[r²SCAN+rVV10 shifted to the HSE06 gap] C18H18ClN3O4 [P1]: onset of direct absorption at 1 per μm = 4.06 eV, calculated onset above band gap = 0.04 eV, onset of direct absorption at 10 per μm = 4.07 eV, direct absorption at 589 nm = 0.00 per μm, efficiency of an ideal solar cell 0.5 μm thick by direct absorption = 0.0 %
[r²SCAN] LaRhPdSb2 [P4/nmm]: mean Bader basin volume (La) = 22.9 Å³, mean Bader basin volume (Rh) = 21.1 Å³, mean Bader basin volume (Pd) = 20.9 Å³, mean Bader basin volume (Sb) = 23.3 Å³